First-principles data

r²SCAN predicts that monoclinic Ag₃CuTi₄Zr₄ (space group #8) has a unit cell volume of 449.3 Å³, a number of formula units Z of 2 and a volume per atom of 18.72 Å³.
r2SCAN+D3 predicts that beta-NaFeO2-type lithium thioindate has a unit cell volume of 358.7 Å³ and a number of formula units Z of 4.
PET-OMat-S (machine-learned potential) predicts that monoclinic SiGe₅N₈ (space group #6) has a unit cell volume of 172.7 Å³ and a number of atoms in the cell of 14.
r²SCAN predicts that Li4HfS4 (space group I-42m) has a unit cell volume of 393.7 Å³ and a number of atoms in the cell of 18.
HSE predicts that tetragonal Y₄Ce₄Ba (space group #139) has a unit cell volume of 604.5 Å³, a number of atoms in the cell of 18 and a volume per atom of 33.58 Å³.
r2SCAN+U predicts that monoclinic Cu₂LaO₄ (space group #12) has a unit cell volume of 371.0 Å³ and a number of atoms in the cell of 28.
HSE predicts that RbAu2AsS4 (space group I222) has a unit cell volume (16 atoms) of 461.7 Å³ and a volume per atom of 28.86 Å³.
r²SCAN gives cubic WBa₃S₆ (space group #225) a unit cell volume (Z = 4) of 1162 Å³.
HSE predicts that tetragonal CuSbN₂ (space group #122) has a unit cell volume (Z = 4) of 214.0 Å³.
PET-OMat-S (machine-learned potential) predicts that tetragonal InTlPt₄Hf₄Sb₂ (space group #82) has a unit cell volume (Z = 2) of 521.8 Å³ and a volume per atom of 21.74 Å³.
r²SCAN gives cubic trimanganese silicide (space group #225) a unit cell volume (16 atoms) of 179.8 Å³.
GGA-PBEsol predicts that Sr4ThB10C10 (space group P4/m) has a unit cell volume of 567.5 Å³ and a number of atoms in the cell of 50.
r²SCAN gives SrPdGe3 (space group Fmm2) a unit cell volume of 413.0 Å³ and a number of atoms in the cell of 20.
r²SCAN gives monoclinic AlPbF₇ (space group #4) a unit cell volume of 216.2 Å³ and a number of atoms in the cell of 18.
DFT-LDA predicts that magnesium oxide has a unit cell volume (Z = 4) of 73.27 Å³.
r2SCAN+rVV10 predicts that MgSi7As2 (space group I-4m2) has a unit cell volume of 425.8 Å³ and a number of atoms in the cell of 20.
r²SCAN predicts that orthorhombic lithium thiophosphate (space group #33) has a unit cell volume of 650.6 Å³ and a number of atoms in the cell of 32.
r²SCAN predicts that orthorhombic Al₂Zn₂Sr₃ (space group #71) has a unit cell volume of 415.4 Å³ and a number of atoms in the cell of 14.
GGA-PBE gives HfTiN2 (space group P-6m2) a unit cell volume (4 atoms) of 43.14 Å³.
r²SCAN predicts that CoInSn2 (space group P-6m2) has a unit cell volume (8 atoms) of 175.3 Å³.
r²SCAN predicts that hexagonal yttrium monoxide (space group #194) has a unit cell volume of 56.18 Å³, a number of atoms in the cell of 4 and a volume per atom of 14.05 Å³.
r²SCAN predicts that orthorhombic TiAg₂BaSe₄ (space group #23) has a unit cell volume of 436.0 Å³, a number of formula units Z of 2 and a volume per atom of 27.25 Å³.
r²SCAN predicts that monoclinic NiFeO₅P (space group #15) has a unit cell volume (32 atoms) of 346.2 Å³.
r²SCAN gives hexagonal Zn₂Ag (space group #194) a unit cell volume of 180.2 Å³ and a number of formula units Z of 4.